Calculated properties

Mn-Ir-Ga-Al compound Mn2Ir4GaAl [#123] by PET-OMat-S (machine-learned potential) -> unit cell volume (8 atoms) 111.5 Å³
tantalum tin selenide TaSn3Se8 [#10] by HSE06+D3(BJ) -> unit cell volume (Z = 1) 287.8 Å³
titanium tungsten boride TiW3B4 [#25] by PBEsol -> unit cell volume 81.43 Å³, number of formula units Z 1, volume per atom 10.18 Å³
SrAl3Ge2 [C2/m] by r2SCAN -> unit cell volume (156 atoms) 3465 Å³
Ta-Mo-Ru-Co compound TaMoRu5Co [#107] by PBEsol -> unit cell volume 436.7 Å³, number of atoms in the cell 32
As2Ca3Cu3Sb [#189] by PET-OMAD-S (machine-learned potential) -> unit cell volume (9 atoms) 172.2 Å³
Ni5(SeO3)4Cl2 [P-1] by r²SCAN+U -> unit cell volume (Z = 2) 666.1 Å³, volume per atom 14.48 Å³
Cd3MgS2Se2 [#156] by PBEsol -> unit cell volume (8 atoms) 206.6 Å³